Calculated properties

At the HSE level, strontium replacing hafnium in a-Hf₁₆.₆₇Si₁₆.₆₇O₆₆.₆₇ (site-averaged) (remark: this method failed its lab check; a learned potential made the glass) shows an acceptor ionization energy (0/-1) of 2.10 eV, a (0/-1) charge transition level below the CBM of 3.84 eV, a (-1/-2) charge transition level above the VBM of 1.63 eV, a (-1/-2) charge transition level below the CBM of 4.31 eV, a (0/-2) charge transition level above the VBM of 1.86 eV and a (0/-2) charge transition level below the CBM of 4.08 eV.
According to HSE, tungsten replacing aluminum in a-Al₂₈.₅₇Mg₁₄.₂₉O₅₇.₁₄ (site-averaged) (remark: this method failed its lab check; a learned potential made the glass) has an acceptor ionization energy (0/-1) of 4.76 eV and a (0/-1) charge transition level below the CBM of 0.42 eV.
According to DD-RSH-CAM, a vacancy on the oxygen sublattice in vanadia (space group Pnma) (on the 4c site with fractional coordinates (0.29, 0.25, 0.88)) (remark: further charges may be stable) has a (+2/+1) charge transition level above the VBM of 2.57 eV and a (+2/+1) charge transition level below the CBM of 2.36 eV.
At the HSE level, copper on the calcium site in CaCuSb (space group P6₃/mmc) shows an acceptor ionization energy (0/-1) of 0.00 eV and a (0/-1) charge transition level below the CBM of 0.29 eV.
According to r2SCAN with HSE06 band edges, strontium replacing sodium in Na₂PtH₆ (space group Fm3̄m) has a (+1/0) charge transition level above the VBM of 4.47 eV and a donor ionization energy (+1/0) of 0.13 eV.
According to r2SCAN with HSE06 band edges, F on S's site in GaPSeS3 (space group P1) (site 1a at 0.59 0.66 0.74) has a (+1/0) charge transition level above the VBM of 1.45 eV, a donor ionization energy (+1/0) of 1.69 eV, an acceptor ionization energy (0/-1) of 1.62 eV and a (0/-1) charge transition level below the CBM of 1.51 eV.
At the HSE level, tin on the tungsten site in kiddcreekite Cu₆SnWS₈ shows an acceptor ionization energy (0/-1) of 0.55 eV, a (0/-1) charge transition level below the CBM of 1.05 eV, a (-1/-2) charge transition level above the VBM of 1.10 eV and a (-1/-2) charge transition level below the CBM of 0.51 eV.
According to HSE, Sn on Hf's site in monoclinic HfO2 (space group P21/c) has a (+1/0) charge transition level above the VBM of 0.16 eV, a donor ionization energy (+1/0) of 5.53 eV, a (0/-2) charge transition level above the VBM of 4.54 eV and a (0/-2) charge transition level below the CBM of 1.15 eV.
At the DD-RSH-CAM level, Tm on Sr's site in LiSr2(CN2)Br3 (space group Fd-3m) (remark: 4f levels left out) shows a (+1/-1) charge transition level above the VBM of 5.56 eV, a (+1/-1) charge transition level below the CBM of 1.15 eV, a (-1/-3) charge transition level above the VBM of 6.26 eV and a (-1/-3) charge transition level below the CBM of 0.44 eV.
According to HSE, interstitial hydrogen in Lu₅GaS₉ (space group P1̄) has a (+1/-1) charge transition level above the VBM of 2.09 eV and a (+1/-1) charge transition level below the CBM of 0.67 eV.
According to HSE, Zr on Sc's site in Sc2Se3 (space group Fddd) (site 16g at 0.12 0.12 0.04) (remark: further charges may be stable) has a (+1/0) charge transition level above the VBM of 1.44 eV and a donor ionization energy (+1/0) of 0.02 eV.
According to r2SCAN with HSE06 band edges, carbon replacing oxygen in wolframite-type magnesium tungsten oxide (space group P2/c) (on the 4g position, fractional coordinates 0.28, 0.39, 0.06) (remark: further charges may be stable) has a (+4/+2) charge transition level above the VBM of 2.26 eV and a (+4/+2) charge transition level below the CBM of 2.58 eV.
According to DD-RSH-CAM, lithium replacing strontium in α-strontium monoaluminate (Wyckoff position 2a (0.2, 0, 0.03)) (remark: further charges may be stable) has an acceptor ionization energy (0/-1) of 2.51 eV and a (0/-1) charge transition level below the CBM of 5.78 eV.
According to r2SCAN+rVV10 with HSE06 band edges, interstitial hydrogen in CsAgCl₂ (space group Cmcm) (remark: further charges may be stable) has a (+1/-1) charge transition level above the VBM of 1.95 eV and a (+1/-1) charge transition level below the CBM of 1.84 eV.
According to r2SCAN+rVV10 with HSE06 band edges, zirconium replacing yttrium in YBiSe₃ (space group P2₁/m) has a (+1/0) charge transition level above the VBM of 1.76 eV and a donor ionization energy (+1/0) of 0.16 eV.
According to PBE0, an aluminum–copper defect pair (Al_{Si}–Cuᵢ) in quartz (silicon dioxide) (space group P3₂21) has a (+1/0) charge transition level above the VBM of 3.02 eV.